Simulation summary

Task: estimate the r²SCAN+U result for BiMnO(AsO4) [P-1].
Answer: bulk over shear modulus 1.95, longitudinal sound speed 4.07 km/s, transverse sound speed 2.24 km/s, mean sound speed 2.50 km/s, Debye temperature 309 K and minimum lattice thermal conductivity 0.82 W/(m K)

Q: What does DFT-r2SCAN give for holmium oxysulfate [C2/c]?
A: The bulk over shear modulus is 2.52, the longitudinal sound speed is 5.40 km/s, the transverse sound speed is 2.75 km/s, the mean sound speed is 3.08 km/s, the Debye temperature is 406 K and the minimum lattice thermal conductivity is 1.2 W/(m K).

Q: What does DFT-r2SCAN give for SrAg4Bi [F-43m] (remark: metallic, and in good metals electrons carry most of the heat)?
A: The bulk over shear modulus is 2.91, the longitudinal sound speed is 3.28 km/s, the transverse sound speed is 1.59 km/s, the mean sound speed is 1.79 km/s, the Debye temperature is 189 K and the minimum lattice thermal conductivity is 0.45 W/(m K).

Q: What does DFT-r2SCAN give for Zn2(SO3)(SO4) [P-1]?
A: The bulk over shear modulus is 2.65, the longitudinal sound speed is 5.25 km/s, the transverse sound speed is 2.63 km/s, the mean sound speed is 2.95 km/s, the Debye temperature is 379 K and the minimum lattice thermal conductivity is 1.1 W/(m K).

Q: What does DFT-r2SCAN give for Ca2Rh2In [Immm] (remark: metallic, and in good metals electrons carry most of the heat)?
A: The bulk over shear modulus is 2.40, the longitudinal sound speed is 4.48 km/s, the transverse sound speed is 2.32 km/s, the mean sound speed is 2.59 km/s, the Debye temperature is 276 K and the minimum lattice thermal conductivity is 0.65 W/(m K).

Task: estimate the r²SCAN+U result for Al2CrF9 [P-3m1].
Answer: bulk over shear modulus 1.80, longitudinal sound speed 8.58 km/s, transverse sound speed 4.85 km/s, mean sound speed 5.39 km/s, Debye temperature 695 K and minimum lattice thermal conductivity 1.9 W/(m K)

Q: What does DFT-r2SCAN give for SrAu6Sn2 [P4/mmm] (remark: metallic, and in good metals electrons carry most of the heat)?
A: The bulk over shear modulus is 5.30, the longitudinal sound speed is 2.90 km/s, the transverse sound speed is 1.13 km/s, the mean sound speed is 1.28 km/s, the Debye temperature is 136 K and the minimum lattice thermal conductivity is 0.36 W/(m K).

Q: What does DFT-r2SCAN give for Ni4As3Se5 [R3] (remark: metallic, and in good metals electrons carry most of the heat)?
A: The bulk over shear modulus is 1.66, the longitudinal sound speed is 4.82 km/s, the transverse sound speed is 2.79 km/s, the mean sound speed is 3.10 km/s, the Debye temperature is 359 K and the minimum lattice thermal conductivity is 0.88 W/(m K).

Task: estimate the r²SCAN+rVV10 result for antimony sulfide [P21/c].
Answer: bulk over shear modulus 1.41, longitudinal sound speed 3.00 km/s, transverse sound speed 1.81 km/s, mean sound speed 2.00 km/s, Debye temperature 201 K and minimum lattice thermal conductivity 0.42 W/(m K)
In experiments on Sb2S3 (phase not stated), the Debye temperature is 310 K (80 K).

Q: What does DFT-r2SCAN give for YHfAu6 [Pmm2] (remark: metallic, and in good metals electrons carry most of the heat)?
A: The bulk over shear modulus is 3.32, the longitudinal sound speed is 3.47 km/s, the transverse sound speed is 1.61 km/s, the mean sound speed is 1.81 km/s, the Debye temperature is 203 K and the minimum lattice thermal conductivity is 0.53 W/(m K).

Q: What does DFT-r2SCAN give for V2RhPt [P4/mmm] (remark: metallic, and in good metals electrons carry most of the heat)?
A: The bulk over shear modulus is 1.90, the longitudinal sound speed is 5.63 km/s, the transverse sound speed is 3.13 km/s, the mean sound speed is 3.49 km/s, the Debye temperature is 432 K and the minimum lattice thermal conductivity is 1.1 W/(m K).

Task: estimate the r²SCAN+rVV10 result for lithium ethanethiolate [P21/c].
Answer: bulk over shear modulus 2.15, longitudinal sound speed 3.91 km/s, transverse sound speed 2.09 km/s, mean sound speed 2.34 km/s, Debye temperature 317 K and minimum lattice thermal conductivity 0.93 W/(m K)

Q: What does DFT-r2SCAN give for CsH3Se2O8 [P21/c]?
A: The bulk over shear modulus is 2.16, the longitudinal sound speed is 2.64 km/s, the transverse sound speed is 1.41 km/s, the mean sound speed is 1.58 km/s, the Debye temperature is 189 K and the minimum lattice thermal conductivity is 0.49 W/(m K).

Q: What does DFT-r2SCAN give for Y6NiSe5 [C2/m] (remark: metallic, and in good metals electrons carry most of the heat)?
A: The bulk over shear modulus is 1.49, the longitudinal sound speed is 4.73 km/s, the transverse sound speed is 2.81 km/s, the mean sound speed is 3.12 km/s, the Debye temperature is 321 K and the minimum lattice thermal conductivity is 0.69 W/(m K).

Q: What does r²SCAN+rVV10 give for Ge2Te3 [R-3m] (remark: metallic, and in good metals electrons carry most of the heat)?
A: The bulk over shear modulus is 4.48, the longitudinal sound speed is 2.64 km/s, the transverse sound speed is 1.09 km/s, the mean sound speed is 1.24 km/s, the Debye temperature is 122 K and the minimum lattice thermal conductivity is 0.29 W/(m K).

Q: What does r²SCAN+rVV10 give for HfTa2Se4S2 [Pm] (remark: metallic, and in good metals electrons carry most of the heat)?
A: The bulk over shear modulus is 1.83, the longitudinal sound speed is 3.22 km/s, the transverse sound speed is 1.81 km/s, the mean sound speed is 2.02 km/s, the Debye temperature is 213 K and the minimum lattice thermal conductivity is 0.48 W/(m K).